Task: estimate the HSE06 result for Cs2I4Nd2O6SeTe [P21/m].
Answer: ΔH_f -1.86 eV per atom

Q: What does r2SCAN give for Ge7Ni4Ti4 [I4/mmm]?
A: The Fermi-level density of states is 0.54 per eV per atom.

Q: What does PET-OMat-S+D3(BJ) (machine-learned potential) give for Ni substituting for Pt (7-fold site) in Nb4Pt5Sn5 [P1] (1 in 10)?
A: The energy of substitution is 0.62 eV.

Q: What does r2SCAN give for IrS2 [Pnma]?
A: The Fröhlich α (electrons) is 0.125, the E_b (electron polaron) is 4.6 meV, the electron polaron mass is 1.2 m_e, the hole–LO-phonon Fröhlich coupling α_h is 0.125, the polaron binding energy E_p (holes) is 4.6 meV and the hole-polaron mass m_pol is 1.1 m_e.

Task: estimate the r2SCAN result for SrMgPt2Si2 [P-3m1].
Answer: C11 200 GPa, C12 88.0 GPa, C13 58.4 GPa, C33 125 GPa, C44 35.5 GPa and C14 7.6 GPa

Task: estimate the r2SCAN+rVV10 result for Al2Ca5Sb6 [Pbam] (evaluated at temperature T = 600 K).
Answer: percentage ratio of third-order to harmonic forces under classical thermal sampling 28, Γ_4ph as a percentage of Γ_total for heat-carrying phonons 13 and off-diagonal contribution to lattice thermal conductivity in percent 19

Task: estimate the r2SCAN result for a (001)-oriented BiF4Nb8O28Ta3 surface [Cmmm] (remark: may be polar).
Answer: E_surf 1.01 J m-2

Task: estimate the PBEsol+DMFT at 600 K with a fixed double counting result for Cr2Rh3 [I4/mmm].
Answer: minimum of the magnetic-ion character at the VBM and at the CBM (DMFT, 0 if gapless or if the gap is set by a wide band) 0.00 % and average long-lived magnetic moment of the Cr atoms from DMFT 1.30 μ_B

Task: estimate the r2SCAN+rVV10 result for AcMg3P3 [R-3].
Answer: V_zz at the Ac nucleus -9.95 ×10²¹ V/m², η_Q(Ac) 0.00, V_zz at the Mg nucleus -0.71 ×10²¹ V/m², η_Q(Mg) 0.41, Mg quadrupolar coupling constant C_Q (absolute value) 3.41 MHz and highest pure quadrupole resonance frequency of magnesium 0.992 MHz

Q: What does r2SCAN give for AuSc2Sn [I4/mmm]?
A: The Sc spin moment magnitude (with SOC) is 0.22 μ_B.

Task: estimate the r2SCAN result for Y10RhAl3 [P63/mmc].
Answer: Y-4d N(E_F) per eV per Y atom 0.93, Rh-4d N(E_F) per eV per Rh atom 0.14 and Al-3p N(E_F) per eV per Al atom 0.47

Q: What does r2SCAN give for In5Te [Cmmm]?
A: The ratio of absorption cross-section to particle volume for a small sphere suspended in water at wavelengths of 400 to 700 nm is 10 μm²/μm³ and the ratio of absorption cross-section to particle volume for a small sphere suspended in water at wavelengths of 700 to 1350 nm is 2.4 μm²/μm³.

Q: What does r2SCAN+U give for Co2O8PbV2 [I41cd]?
A: The dE_g/dP is -21.4 meV/GPa, the computed band-gap deformation potential dE_g/d ln V is 1.93 eV, the computed direct-gap volume deformation potential a_V is 1.93 eV, the slope of ln(magnetic moment) vs. ln(volume) is 0.07 and the bulk modulus (K) is 90.1 GPa.

Q: What does r2SCAN give for Y3Zn3Ga2 [Cmcm]?
A: The reflectance at 450 nm is 45 %, the reflectance at 550 nm is 51 %, the reflectance at 633 nm is 56 % and the reflectance at 650 nm is 57 %.

Task: estimate the r2SCAN+U result for DyNiO3 [Pnma] (remark: 4f levels left out).
Answer: total magnetic moment without the 4f contribution 1 μB per formula unit, magnetic polarization J with 4f moments omitted 0.22 T and percentage spin polarisation at E_F without 4f moments 100

Q: What does r2SCAN give for Li2Cr2O7 [C2/c]?
A: The atomic volume is 12.9 Å^3/atom.

Task: estimate the PBEsol result for SrMn2F6 [P-31m].
Answer: magnetization M 1.11 μB per atom

Task: estimate the r2SCAN result for Sc2InB2 [Cmmm].
Answer: average Bader volume of Sc 10.8 Å³, average Bader volume of In 26.3 Å³ and average Bader volume of B 12.7 Å³

Q: What does SevenNet-0 (machine-learned potential) give for Ag2Cu3Sr [P6/mmm]?
A: The K_0 is 71 GPa.

Task: estimate the r2SCAN result for chalcopyrite MgP2Sn.
Answer: density 3.40 g cm⁻³, energy relative to competing phases -10 meV/atom and atomisation energy per atom 3.35 eV per atom

Task: estimate the r2SCAN result for Ge3Ni5Y [Pnma].
Answer: shear modulus of elasticity 57.0 GPa, elastic modulus (E) 153 GPa, Poisson's ratio (μ) 0.34, density 8.10 g cm⁻³, bulk modulus (K) 159 GPa and universal elastic anisotropy index 0.61

Q: What does r2SCAN give for MgS6Y5 [C2/m]?
A: The K_0 is 95 GPa.

Q: What does HSE06 give for GaNiPtRh [F-43m] (+2.25% (110) biaxial strain, out-of-plane dimension fixed)?
A: The density of electronic states g(E) within roughly 0.2 eV on either side of the Fermi level is 0.341 states/eV per atom, the electron spin polarization in an energy window around E_F is -31.15 % and the largest single-site spin moment (m_max) is 1.385 μ_B.

Q: What does r2SCAN+U and PBEsol+U give for Cu2NiO2 [C2/c]?
A: The low-frequency dielectric constant is 10.5.